Computed values

Q: What does r²SCAN+DMFT at 600 K with no U on the anions, paramagnetic, from the conductivity under 0.5 eV give for Sr3LaTi4N8 (P21/m)?
A: The DMFT plasma energy from the partial conductivity sum rule with a cutoff of 0.5 eV is 2.38 eV.